Calculated properties

| crystal | symmetry | theory | energy separation ΔE to the next valence band [eV] |
|---|---|---|---|
| BaCa2Zr2O7 | Imm2 | DFT-r2SCAN | 0.00 |
| C13H14Br2Ti | C2/c | r2SCAN+rVV10 | 0.05 |
| Rb3TlTe2 | Ibam | r2SCAN+rVV10 | 0.30 |
| ordered Na0.5Li0.5H | R-3m | DFT-r2SCAN | 0.97 |
| TlS2IO8 | C2/m | DFT-r2SCAN | 0.20 |
| Na2Al2O(BO3)2 | P-31c | DFT-r2SCAN | 0.00 |
| C6H6N2O5 | P-1 | r2SCAN+rVV10 | 0.00 |
| FrLi5(BO3)2 | C2/c | DFT-r2SCAN | 0.00 |
| K2Li2GeO4 | P-1 | DFT-r2SCAN | 0.03 |
| Pr4N2Se3 | C2/c | DFT-r2SCAN | 0.07 |
| SOCl2 | P21/c | r2SCAN+rVV10 | 0.00 |
| K2CdSiO4 | Pca21 | DFT-r2SCAN | 0.00 |
| Sc3SeBr7 | P3m1 | r2SCAN+rVV10 | 0.05 |
| SbSe6IF6 | P2/c | r2SCAN+rVV10 | 0.00 |
| PbGe(PO4)2 | C2/m | DFT-r2SCAN | 0.17 |
| RbNaCN2 | P2/c | DFT-r2SCAN | 0.03 |